1. Y4Al4O11 [P1]: G₀W₀@r2SCAN, before the exciton computed band gap by G0W0, before the exciton 3.55 eV